First-principles data

crystal, symmetry, measured, theory, shear modulus [GPa], Young's modulus [GPa], Poisson ratio, density [g/cm³], hydrostatic bulk modulus [GPa], universal anisotropy index
cubic Sc6Mg2N, "Fm-3m, no. 225", -, r2SCAN, 47.2, 114, 0.21, 2.90, 65.1, 0.78
LiCdBO3, P-1, "density = 4.5 g/cm³ (α, triclinic)", r2SCAN, 34.9, 92.5, 0.32, 4.50, 80.2, 1.7